Computed values

At the r²SCAN+rVV10 level, Cs3InBi2 in Ibam shows a ΔEf of -0.54 eV atom⁻¹.
According to DFT (r2SCAN), IrCu2Ga8 in C2/m has a ΔEf of -0.11 eV atom⁻¹.
At the r²SCAN-L level, CoPt2PdGe4 in Pm (remark: doubtful: it includes the strain energy of another functional's geometry) shows a ΔEf of -0.33 eV atom⁻¹.
According to r²SCAN+rVV10, Ga2GeSe6 in C2/c has a ΔEf of -0.40 eV atom⁻¹.